compound  symmetry  functional  result
CoPtSi4  P4/mmm  DFT (r2SCAN)  wavelength at the reflectance minimum 560 nm; reflectance at the dip 32 %
TlAlSi3O8  P-1, No. 2  DFT (r2SCAN)  energy offset between the first and second valence bands 0.00 eV
ZrP2S6  P42/m, No. 84  DFT (r2SCAN)  atomic volume 25 Å³ per atom
W3Co2Al  P21/m, No. 11  DFT (r2SCAN)  E_f -0.1 eV per atom
Fe6Co  C2/m, No. 12  r2SCAN with spin–orbit coupling  Co orbital moment for magnetization along the b axis 0.062 μ_B
BaSr3O4  Pm-3m, No. 221  DFT (r2SCAN)  lowest optical-branch frequency at the BZ center (negative for an imaginary mode) 86.53 cm^-1; directionally averaged lattice thermal conductivity κL at room temperature 4.716 W/mK; directionally averaged lattice thermal conductivity at room temperature without isotope scattering 4.724 W/mK
Lu2CoRuGa2(011) slab  Pmc21, No. 26  DFT (r2SCAN)  adsorption energy of intact N2 (r²SCAN) -1.47 eV
Ca2ZnNAs  P21/m  DFT (r2SCAN)  atomic volume 20 Å³ per atom